Computed values

tetragonal Y5Ga2Ge (yttrium gallium germanide) (I4/mcm) was studied in r²SCAN, where its energy above hull (E_hull) equals 38 meV/atom, its crystal binding energy relative to isolated atoms equals 4.45 eV atom⁻¹, its DOS at EF equals 0.80 per eV per atom, its unrenormalised electronic heat capacity coefficient equals 15.12 mJ/(mol K²) and its theoretical density equals 5.37 g/cm^3.

Within r²SCAN, monoclinic Ta12NbO33 (tantalum niobium oxide) (C2) is found to have an energy above hull (E_hull) of 25 meV/atom, a crystal binding energy relative to isolated atoms of 7.27 eV atom⁻¹, a DOS at EF of 0.16 per eV per atom, an unrenormalised electronic heat capacity coefficient of 17.9 mJ/(mol K²), a theoretical density of 7.29 g/cm^3 and an energy of formation including the spin-orbit interaction of -3.014 eV atom⁻¹.

hexagonal Ta2V2AuC3 (tantalum vanadium gold carbide) (P63/mmc) was studied in r²SCAN, where its energy above hull (E_hull) equals 40 meV/atom, its crystal binding energy relative to isolated atoms equals 7.00 eV atom⁻¹, its DOS at EF equals 0.63 per eV per atom, its unrenormalised electronic heat capacity coefficient equals 11.92 mJ/(mol K²), its theoretical density equals 12.12 g/cm^3 and its energy of formation including the spin-orbit interaction equals -0.561 eV atom⁻¹.

Within r²SCAN, tetragonal Pd2PtPb intermetallic (P4/mmm) is found to have an energy above hull (E_hull) of 0.0 meV/atom, a crystal binding energy relative to isolated atoms of 4.44 eV atom⁻¹, a DOS at EF of 0.19 per eV per atom, an unrenormalised electronic heat capacity coefficient of 1.76 mJ/(mol K²), a theoretical density of 15.06 g/cm^3 and an energy of formation including the spin-orbit interaction of -0.223 eV atom⁻¹.

CeOs4As12 (Im-3) was studied in r²SCAN, where its energy above hull (E_hull) equals 0.0 meV/atom, its crystal binding energy relative to isolated atoms equals 4.60 eV atom⁻¹, its DOS at EF equals 0.15 per eV per atom, its unrenormalised electronic heat capacity coefficient equals 5.9 mJ/(mol K²), its theoretical density equals 9.54 g/cm^3 and its energy of formation including the spin-orbit interaction equals -0.426 eV atom⁻¹.

YSc3 (Pmm2) was studied in r²SCAN, where its energy above hull (E_hull) equals 38 meV/atom, its crystal binding energy relative to isolated atoms equals 4.01 eV atom⁻¹, its DOS at EF equals 0.88 per eV per atom, its unrenormalised electronic heat capacity coefficient equals 8.28 mJ/(mol K²) and its theoretical density equals 3.43 g/cm^3.

monoclinic ZrPd8Ga2 intermetallic (C2/m) was studied in r²SCAN, where its energy above hull (E_hull) equals 75 meV/atom, its crystal binding energy relative to isolated atoms equals 4.62 eV atom⁻¹, its DOS at EF equals 0.45 per eV per atom, its unrenormalised electronic heat capacity coefficient equals 11.6 mJ/(mol K²) and its theoretical density equals 10.68 g/cm^3.

rhombohedral CaNpP2 (calcium neptunium phosphide) (R-3m) was studied in r²SCAN, where its energy above hull (E_hull) equals 7 meV/atom, its crystal binding energy relative to isolated atoms equals 4.72 eV atom⁻¹, its DOS at EF equals 0.30 per eV per atom, its unrenormalised electronic heat capacity coefficient equals 2.84 mJ/(mol K²), its theoretical density equals 5.86 g/cm^3 and its energy of formation including the spin-orbit interaction equals -1.414 eV atom⁻¹.

Within r²SCAN, Sc2Au2Sn (P4/mbm) is found to have an energy above hull (E_hull) of 50 meV/atom, a crystal binding energy relative to isolated atoms of 4.44 eV atom⁻¹, a DOS at EF of 0.34 per eV per atom, an unrenormalised electronic heat capacity coefficient of 4.05 mJ/(mol K²), a theoretical density of 9.83 g/cm^3 and an energy of formation including the spin-orbit interaction of -0.834 eV atom⁻¹.

Within r²SCAN, orthorhombic Sc4InSe6 (scandium indium selenide) (Cmcm) is found to have an energy above hull (E_hull) of 114 meV/atom, a crystal binding energy relative to isolated atoms of 4.74 eV atom⁻¹, a DOS at EF of 0.28 per eV per atom, an unrenormalised electronic heat capacity coefficient of 7.3 mJ/(mol K²) and a theoretical density of 4.94 g/cm^3.

orthorhombic ScHf2Zr intermetallic (Imm2) was studied in r²SCAN, where its energy above hull (E_hull) equals 17 meV/atom, its crystal binding energy relative to isolated atoms equals 5.61 eV atom⁻¹, its DOS at EF equals 0.64 per eV per atom, its unrenormalised electronic heat capacity coefficient equals 6.00 mJ/(mol K²), its theoretical density equals 8.92 g/cm^3 and its energy of formation including the spin-orbit interaction equals -0.001 eV atom⁻¹.

Within r²SCAN, tetragonal Hf8Pd3In intermetallic (P4/mmm) is found to have an energy above hull (E_hull) of 0.0 meV/atom, a crystal binding energy relative to isolated atoms of 5.91 eV atom⁻¹, a DOS at EF of 0.66 per eV per atom, an unrenormalised electronic heat capacity coefficient of 18.8 mJ/(mol K²), a theoretical density of 12.89 g/cm^3 and an energy of formation including the spin-orbit interaction of -0.443 eV atom⁻¹.